Calculations on YAuIn2 (space group I4/mmm) with the bands' velocities (r²SCAN, with PBEsol's spin-orbit correction) yield a ħω_p (r2SCAN, incl. any SOC correction) of 4.92 eV.
With the bands' velocities (r²SCAN, with PBEsol's spin-orbit correction), we obtain for Ba2Au3Si (space group Fmmm) a ħω_p (r2SCAN, incl. any SOC correction) of 2.43 eV.